Calculated properties

BaHf(BO3)2 (No. 148) was studied in r2SCAN meta-GGA, where its hydrogenic donor binding energy equals 241.1 meV, its donor Bohr radius equals 2.8 Å and its total (electronic + ionic) dielectric constant ε_0 for screening of a point charge equals 12.8.